Simulation summary

At the DFT (r2SCAN) level, CeTlP2S6 (space group P21/c, monoclinic) shows a magnetic moment of 1.0 μB/formula unit.

According to DFT (r2SCAN), ScBeB2 (space group P-3m1) has a magnetic moment of 0.00 μB/formula unit.

At the DFT (r2SCAN) level, AlGa5Mo12Ta6B24 (space group P-62m, hexagonal) shows a magnetic moment of 0.00 μB/formula unit.

At the SCAN level, PdPtCo2 (space group P4/mmm, tetragonal) shows a magnetic moment of 4.78 μB/formula unit.